Calculated properties

Calculations on YGaInN$_{3}$ [No. 156] with GGA-PBEsol yield a cell volume (6 atoms) of 72.51 Å³ and a volume per atom of 12.09 Å³.